formula; space group; functional; result; lab value
Li4CdSn2S7; Cc, No. 9; r2SCAN meta-GGA; "formation energy relative to the convex hull 0.0 meV per atom; cohesive energy 3.50 eV atom⁻¹; mass density 3.16 g/cm³; heat of formation with spin-orbit effects included -1.031 eV atom⁻¹"; density = 3.208 g/cm³ (monoclinic, X-ray density)
Rb3AsBr6; P21/c; r2SCAN+rVV10; "formation energy relative to the convex hull 43 meV per atom; cohesive energy 2.82 eV atom⁻¹; mass density 3.73 g/cm³"; -
La6Ge2N; P2_1/c, No. 14; r2SCAN meta-GGA; "formation energy relative to the convex hull 27 meV per atom; cohesive energy 4.85 eV atom⁻¹; mass density 6.15 g/cm³"; -
CsNaPtF6; P312, No. 149; r2SCAN meta-GGA; "formation energy relative to the convex hull 28 meV per atom; cohesive energy 3.74 eV atom⁻¹; mass density 4.28 g/cm³; heat of formation with spin-orbit effects included -2.344 eV atom⁻¹"; -
CoAuF6; P-1, No. 2; r2SCAN+U+rVV10; "formation energy relative to the convex hull 14 meV per atom; mass density 5.89 g/cm³; heat of formation with spin-orbit effects included -1.624 eV atom⁻¹"; -
Co3OF5; P2_1, No. 4; r2SCAN+U; "formation energy relative to the convex hull 51 meV per atom; mass density 4.71 g/cm³"; -
CuZn2Ta2O8; C2/c, No. 15; r2SCAN meta-GGA; "formation energy relative to the convex hull 43 meV per atom; cohesive energy 5.76 eV atom⁻¹; mass density 7.82 g/cm³; heat of formation with spin-orbit effects included -2.260 eV atom⁻¹"; -
yttrium chromate(VI) (Y2Cr3O12); Fddd, No. 70; r2SCAN meta-GGA; "formation energy relative to the convex hull 13 meV per atom; cohesive energy 5.58 eV atom⁻¹; mass density 3.69 g/cm³"; -